[r2SCAN] Sr5TlAl5 (P-6m2, no. 187): total magnetic moment = 0.00 μB per formula unit
[rVV10] CrTeBr (C2/m, no. 12) (remark: another spin order may be lower): total magnetic moment = 3.0 μB per formula unit
[PBEsol] HfMoTi2O8 (P422) (remark: another spin order may be lower): total magnetic moment = 2.00 μB per formula unit
[PBE] Mn2NiBe3 (P63/mmc, no. 194): total magnetic moment = 0.00 μB per formula unit
[PBEsol] Sc7O2N5 (C2/m, no. 12): total magnetic moment = 0.00 μB per formula unit
[r2SCAN] TaO(PO4) (P21/c, no. 14): total magnetic moment = 0.00 μB per formula unit
[r2SCAN] Mn4CoCu7Al4 (P-43m) (remark: another spin order may be lower): total magnetic moment = 16.21 μB per formula unit
[r2SCAN] TiFe2Rh (F-43m, no. 216): total magnetic moment = 4.87 μB per formula unit
[r2SCAN] SrScO (Cmcm) (remark: the magnetic order is undecided): total magnetic moment = 0.1 μB per formula unit
[r2SCAN+rVV10] Gd2GaAlO6 (R-3, no. 148): total magnetic moment = 0.00 μB per formula unit
[r2SCAN] marcasite-type OsSb2: total magnetic moment = 0.00 μB per formula unit
[r2SCAN] OsSe2 (Pa-3, no. 205): total magnetic moment = 0.00 μB per formula unit
[AM05] PdFeCo6 (Cmmm, no. 65) (remark: another spin order may be lower): total magnetic moment = 12.75 μB per formula unit
[r2SCAN] SrFe7Sc15InS32 (R3m, no. 160): total magnetic moment = 4.00 μB per formula unit
[r2SCAN] C14 LuRu2: total magnetic moment = 0.21 μB per formula unit
[r2SCAN] CaFe2(CO3)4 (P-1, no. 2): total magnetic moment = 0.00 μB per formula unit
[r2SCAN] KSc4B6O2 (P-3m1): total magnetic moment = 0.00 μB per formula unit
[r2SCAN+U] Cu2OsTaO6 (R-3, no. 148): total magnetic moment = 0.00 μB per formula unit
[r2SCAN] cubic perovskite BaSiO3 (Pm-3m): total magnetic moment = 0.00 μB per formula unit
[HISS] DyZnSi (P-6m2, no. 187) (remark: another spin order may be lower): total magnetic moment = 5.18 μB per formula unit
[r2SCAN+rVV10] ZnBeSe2 (I-42d, no. 122): total magnetic moment = 0.00 μB per formula unit
[r2SCAN+rVV10] Bi3TeS2 (P-3m1, no. 164): total magnetic moment = 0.00 μB per formula unit
[r2SCAN] CsCuO (I4/mmm, no. 139): total magnetic moment = 0.00 μB per formula unit
[PBEsol] MnFePdNi (Pmmm, no. 47) (remark: another spin order may be lower): total magnetic moment = 7.43 μB per formula unit